Computed values

Formula, Symmetry, Method, r2SCAN upper-to-lower edge frequency ratio of the lowest phonon band gap (1 if no gap), Zero-point energy (ZPE) calculated with r2SCAN [meV atom⁻¹], Phonon entropy at 298 K calculated with r2SCAN [J/(mol K)], lab value
LuTaN2, P63/mmc, "r2SCAN, harmonic", 2.19, 66.7, 79.6, -
Ag-Al compound Ag3Al, P63/mmc, "r2SCAN, harmonic", 1.038, 23.7, 159.6, -
TaN, P-62m, "r2SCAN, harmonic", 2.18, 74.4, 36.0, "TaN (phase not stated): standard entropy 41.8 J/(mol K) (single crystal, 298 K)"
NiPt7Si4 (nickel platinum silicide), P-42m, "r2SCAN, harmonic", 1.50, 36.6, 378, -